Simulation summary

formula, space group, case, functional, magnetic moment per atom [μ_B/atom], observed
Ni2VSi3, "Fmmm, no. 69", -, GGA-PBEsol, 0.12, -
CeTeCl, -, "(001) film, about 8 Å thick", r²SCAN, 0.33, -
Ba2YPuO6, I4/m, -, r2SCAN+U, 0.00, -
NaTlPaCl6, P-31c, -, r2SCAN+rVV10, 0.11, -
AlB2-type chromium diboride(10-11) surface, -, 3.9 Å film, BLYP+SOC, 0.25, -
PdNiPt4Fe8, "Amm2, no. 38", -, GGA-PBEsol, 1.58, -
MgNiO2, Pm, -, r2SCAN+U, 0.00, -
Cu2Sb-type manganese aluminum germanide, "P4/nmm, no. 129", +0.5% uniaxial strain along [100], r²SCAN, 0.79, "unstrained MnAlGe (Cu2Sb type, P4/nmm): saturation moment per atom 0.567 μB (spontaneous moment)"